Within LDA, Y2PS (P4/mmm) (remark: doubtful) is found to have a ΔH_mix relative to YS (Fm-3m) and YP (Fm-3m) of -54.88 meV atom⁻¹.